La3PbN (lanthanum lead nitride) (Pm-3m) was studied in r²SCAN+rVV10, where its K_0 equals 75 GPa.